Calculations on Cs2CuBi [Cmcm] with r2SCAN+rVV10 yield a volume of the conventional unit cell of 653.8 Å³, a number of formula units Z of 4 and a volume per atom of 40.86 Å³.
With DFT (r2SCAN), we obtain for LuRb3Ge3O9 [Cmcm, no. 63] a volume of the conventional unit cell of 1177 Å³ and a number of formula units Z of 4.